Calculated properties

Compound & Space group & Method & Bulk modulus B [GPa] \\
\hline
orthorhombic CuMn$_{2}$O$_{5}$(OH) & Pmn2$_{1}$, orthorhombic & r²SCAN+rVV10 & 206 \\
CaLa3Co3C3 & Amm2 & r²SCAN & 72 \\